* hexagonal ThMn3Au2 (#191): r2SCAN spin-spiral stabilization energy relative to the most stable collinear configuration 8.5 meV per magnetic atom, spin rotation per unit length along the spiral propagation direction 435 ° per nm, spin-spiral period 8 Å, angular deviation δθ from collinearity for the nearest twisted spin pair in the magnetic spiral 60 deg